Simulation summary

| Formula | Space group | Functional | Result |
|---|---|---|---|
| BaAuZn2Ga | No. 44 | r²SCAN | quadrupole coupling size (Ga) 10.5 MHz; highest NQR line (Ga) 5.26 MHz |
| YMnCrO6 | No. 163 | r2SCAN+U | quadrupole coupling size (O) 2.54 MHz; highest NQR line (O) 0.734 MHz |